sodium tetrahydroaluminate in I41/a, hole carriers by r2SCAN with spin–orbit coupling => peak relaxation-time-normalized power factor at 300 K 27 ×10¹⁰ W/(m K² s), peak relaxation-time-normalized power factor at 600 K 46 ×10¹⁰ W/(m K² s), peak relaxation-time-normalized power factor at 900 K 56 ×10¹⁰ W/(m K² s)
Ac3O10Re2 in C2/m by r2SCAN => VB1–VB2 splitting in the spin channel of the VBM 0.89 eV
Ga2InS3 in C2/m by r2SCAN+D3(BJ) => average nearest-neighbor distance at the 3-coordinate S site 2.406 Å
cubic BaSnO3 in Pm-3m by TASK => theoretical Eg,dir^TASK − Eg,fund^TASK 0.50 eV